DFT results

Q: What does r2SCAN+rVV10 give for CsAlSi in P4/nmm?
A: The density of states at the Fermi energy is 0.17 per eV per atom.

Task: estimate the r2SCAN result for Ni3VTe2S2 in #35.
Answer: D(E_F) with spin-orbit interaction 0.68 per eV per atom

Q: What does r2SCAN give for aluminum titanium nitride (AlTiN2) in #123?
A: The ⟨V_Bader⟩(Al) is 3.5 Å^3, the ⟨V_Bader⟩(Ti) is 7.3 Å^3 and the ⟨V_Bader⟩(N) is 12.6 Å^3.

Q: What does r2SCAN give for SrAg2SiSeS3 in #1 (remark: signs depend on the cell's orientation)?
A: The d11 (SHG) is -6.68 pm/V, the d22 (SHG) is -5.06 pm/V, the d23 (SHG) is 2.55 pm/V, the d33 (SHG) is -1.71 pm/V, the d16 (SHG) is -1.70 pm/V and the d13 (SHG) is 1.46 pm/V.